DFT results

r2SCAN with independent particles and r2SCAN's gap, at long wavelengths gives NaAg2HS2 (space group P3m1) a long-wavelength birefringence in the independent-particle approximation of 0.182 and an index of refraction n(λ → ∞) at the independent-particle level of 2.54.

r2SCAN with independent particles and r2SCAN's gap, at long wavelengths gives As2 H1 Na5 (space group R3m) a long-wavelength birefringence in the independent-particle approximation of 0.125 and an index of refraction n(λ → ∞) at the independent-particle level of 2.55.

r2SCAN+rVV10 with independent particles and HSE06's gap, at long wavelengths gives Ga2 In1 Se3 (space group C2/m) a long-wavelength birefringence in the independent-particle approximation of 0.060 and an index of refraction n(λ → ∞) at the independent-particle level of 2.69.

r2SCAN+rVV10 with independent particles and HSE06's gap, at long wavelengths gives B1 Mg2 N3 Zn1 (space group P-6m2) a long-wavelength birefringence in the independent-particle approximation of 0.062 and an index of refraction n(λ → ∞) at the independent-particle level of 2.03.

r2SCAN+rVV10 with independent particles and G0W0's gap, at long wavelengths predicts that SnSi (space group F-43m) has a long-wavelength birefringence in the independent-particle approximation of 0.000 and an index of refraction n(λ → ∞) at the independent-particle level of 3.68.

r2SCAN with independent particles and HSE06's gap, at long wavelengths gives rutile SnO2 (space group P42/mnm) a long-wavelength birefringence in the independent-particle approximation of 0.079 and an index of refraction n(λ → ∞) at the independent-particle level of 1.94. Experiment gives it a size of the birefringence of 0.096 (cassiterite (tetragonal)) and a refractive index of 2.1.

r2SCAN with independent particles and HSE06's gap, at long wavelengths gives tin tungstate (SnWO4) (space group I41/a) a long-wavelength birefringence in the independent-particle approximation of 0.118 and an index of refraction n(λ → ∞) at the independent-particle level of 2.33.

r2SCAN+rVV10 with independent particles and HSE06's gap, at long wavelengths predicts that In2TiOF4 (space group Pnma) has a long-wavelength birefringence in the independent-particle approximation of 0.258 and an index of refraction n(λ → ∞) at the independent-particle level of 2.17.

r2SCAN with independent particles and HSE06's gap, at long wavelengths predicts that Nb1 O6 Sb1 Ti1 (space group P21/c) has a long-wavelength birefringence in the independent-particle approximation of 0.113 and an index of refraction n(λ → ∞) at the independent-particle level of 2.34.

r2SCAN with independent particles and HSE06's gap, at long wavelengths gives double perovskite Ba2ZnMoO6 a long-wavelength birefringence in the independent-particle approximation of 0.000 and an index of refraction n(λ → ∞) at the independent-particle level of 2.25.

r2SCAN+rVV10 with independent particles and G0W0's gap, at long wavelengths gives rhombohedral germanium selenide (space group R3m) a long-wavelength birefringence in the independent-particle approximation of 0.169 and an index of refraction n(λ → ∞) at the independent-particle level of 4.85. When GeSe (Pnma) is measured, the refractive index is 4.25 (at 589 nm).

r2SCAN with independent particles and HSE06's gap, at long wavelengths gives LiCa3NbN4 (space group P-1) a long-wavelength birefringence in the independent-particle approximation of 0.120 and an index of refraction n(λ → ∞) at the independent-particle level of 2.31.

r2SCAN+rVV10 with independent particles and HSE06's gap, at long wavelengths gives orthorhombic GeS (space group Pnma) a long-wavelength birefringence in the independent-particle approximation of 0.064 and an index of refraction n(λ → ∞) at the independent-particle level of 3.21. As measured, it has a refractive index of 3.267 (at 589 nm).

r2SCAN with independent particles and HSE06's gap, at long wavelengths gives Cl1 S1 Sc1 (space group Pmmn) a long-wavelength birefringence in the independent-particle approximation of 0.232 and an index of refraction n(λ → ∞) at the independent-particle level of 2.19.

r2SCAN+rVV10 with independent particles and HSE06's gap, at long wavelengths gives Ag3 Na1 Te4 (space group Pnma) a long-wavelength birefringence in the independent-particle approximation of 0.823 and an index of refraction n(λ → ∞) at the independent-particle level of 3.51.

r2SCAN with independent particles and HSE06's gap, at long wavelengths gives N4 Sr3 W1 (space group P-421c) a long-wavelength birefringence in the independent-particle approximation of 0.048 and an index of refraction n(λ → ∞) at the independent-particle level of 2.32.

r2SCAN with independent particles and HSE06's gap, at long wavelengths predicts that Al12 O21 Sr8 Te2 (space group P1) has a long-wavelength birefringence in the independent-particle approximation of 0.136 and an index of refraction n(λ → ∞) at the independent-particle level of 1.87.

r2SCAN+rVV10 with independent particles and HSE06's gap, at long wavelengths predicts that Y6PdBr10 (space group P-1) has a long-wavelength birefringence in the independent-particle approximation of 0.216 and an index of refraction n(λ → ∞) at the independent-particle level of 2.79.